DFT results

cubic ZnMg7O8 (Fm-3m) by HSE → net magnetic moment 0.00 μB/formula unit
β-SbBr3 by r²SCAN+rVV10 → total magnetic moment 0.00 μB/formula unit
orthorhombic Rb3I2Br (Immm) by r²SCAN+rVV10 → total magnetic moment per formula unit 0.00 μB
VPtS2Se2 (Pm) by r²SCAN+D3(BJ) (remark: another spin order may be lower) → total magnetic moment 1.00 μB/formula unit
orthorhombic USb2 (Pnma) by HSE12 (remark: another spin order may be lower) → magnetic moment 2.07 μB per formula unit
rhombohedral SiNH7 (R3m) by r²SCAN+rVV10 → magnetic moment 0.00 μB per formula unit
tetragonal GaHg2AgS4 (I-4) by r²SCAN → net magnetic moment 0.00 μB per formula unit
MnS2 (P63/mmc) by rev-vdW-DF2 (remark: another spin order may be lower) → total spin moment per formula unit 1.03 μB
rhombohedral Ga2CoMn3V2 (R3m) by GGA-PBE (remark: doubtful) → net moment 1.87 μB/formula unit
hexagonal RuMg2Ge (P63/mmc) by r²SCAN+rVV10 → magnetic moment 0.00 μB/formula unit
orthorhombic SnCuMn (Pnma) by BEEF-vdW (remark: another spin order may be lower) → net moment 3.44 μB per formula unit
orthorhombic Bi2Se3 (Pnma) by r²SCAN+rVV10 → magnetic moment 0.00 μB/formula unit
triclinic WZr16Pb15O48 (P1) by r²SCAN → net moment per formula unit 4.0 μB
tetragonal FeK2F5 (P4/mmm) by r²SCAN → net moment 0.00 μB per formula unit
rhombohedral ScAg3Cl6 (R-3) by r²SCAN → net moment per formula unit 0.00 μB
orthorhombic TlFe2O3 (Cmcm) by GGA-PBEsol (remark: another spin order may be lower) → total spin moment per formula unit 5.00 μB
LiHg3 (Pm-3m) by r²SCAN → magnetic moment 0.00 μB/formula unit
NiGaSn2O6 (R3) by TM (remark: another spin order may be lower) → magnetic moment 1.61 μB/formula unit
orthorhombic PbZnK2 (Cmcm) by r²SCAN+rVV10 → net magnetic moment 0.00 μB per formula unit
Mn2O3 (Ia-3) by GGA-PBEsol → total magnetic moment 8.0 μB/formula unit
tetragonal Hg2LaNaF8 (I422) by r²SCAN → magnetic moment 0.00 μB per formula unit
γ-K2CO3 by r²SCAN+rVV10 → total magnetic moment 0.00 μB per formula unit
monoclinic SnCs2GeBr6 (P21/m) by r²SCAN → net magnetic moment 0.00 μB per formula unit
KPtAs (P-6m2) by r²SCAN → total magnetic moment 0.00 μB/formula unit